We ran HSE06 hybrid DFT on B substituting for Si at the SiO2/4H-SiC(0001) interface (at a coverage of 1.74 × 10¹⁴ atoms cm⁻²) (remark: an idealized interface; this method failed its lab check) and found that its ΔE_seg from 4H-SiC is -0.53 eV and its dopant-induced potential step at the SiO2/SiC interface (positive when SiO2 bands rise relative to SiC) is -0.14 eV.
When bismuth occupying the germanium site at the interface of GaAs grown on (001)-oriented germanium (at a coverage of 1.55 × 10¹⁴ atoms cm⁻²) is calculated with HSE06 hybrid DFT, the interfacial segregation energy (Ge bulk reference) is -0.06 eV.
We ran r2SCAN meta-GGA on Bi_As at the In0.5Al0.5As/In0.5Ga0.5As(001) interface (at a coverage of 1.44 × 10¹⁴ atoms cm⁻²) and found that its impurity segregation energy (interface minus bulk In0.5Ga0.5As) is 0.01 eV, its impurity segregation energy (interface minus bulk In0.5Al0.5As) is -0.18 eV, its partition energy in In0.5Al0.5As relative to In0.5Ga0.5As is 0.19 eV and its change in the band offsets of In0.5Al0.5As relative to In0.5Ga0.5As is 0.00 eV.
When Pd in place of Co at the interface of CoSi2(111) on Si(111), type B (0.65×10¹⁴ per cm²) is calculated with r2SCAN meta-GGA (remark: the contact is strongly strained; an idealized interface; this method failed its lab check), the impurity segregation energy (interface minus bulk CoSi2) is 0.52 eV.
We ran HSE06 hybrid DFT on H in an interstitial site at the interface between TiGe2(010) and the Ge(001) substrate (at a coverage of 1.24 × 10¹⁴ atoms cm⁻²) (remark: another sort of site lies lower; the contact is strongly strained; an idealized interface; the same calculation in r2SCAN failed its lab check) and found that its interfacial segregation energy (Ge bulk reference) is -1.71 eV, its impurity segregation energy (interface minus bulk TiGe2) is -0.41 eV and its solute partitioning energy from germanium into TiGe2 is -1.30 eV.
When N in place of As at the interface of Al(001) on GaAs(001), ending in As (1.56×10¹⁴ per cm²) is calculated with HSE06 hybrid DFT (remark: an idealized interface; the same calculation in r2SCAN failed its lab check on Si and Ge), the impurity segregation energy (interface minus bulk GaAs) is -0.76 eV and the change in n-type Schottky barrier height (doped − undoped) is -0.14 eV.
When Ge in place of Si at the interface of NiSi(010) on Si(001) (0.84×10¹⁴ per cm²) is calculated with r2SCAN meta-GGA (remark: an idealized interface; this method failed its lab check), the interfacial segregation energy (Si bulk reference) is -0.02 eV, the impurity segregation energy (interface minus bulk NiSi) is -0.46 eV and the change in n-type Schottky barrier height (doped − undoped) is -0.01 eV.
We ran r2SCAN meta-GGA on F as an interstitial at the interface of Al(001) on Si(001) (1.69×10¹⁴ per cm²) (remark: another sort of site lies lower; the contact is strongly strained; a lone dopant may differ; an idealized interface; this method failed its lab check) and found that its interfacial segregation energy (Si bulk reference) is -2.29 eV, its interfacial segregation energy (Al bulk reference) is -1.76 eV and its partition energy ΔE_part (in Al relative to in Si) is -0.53 eV.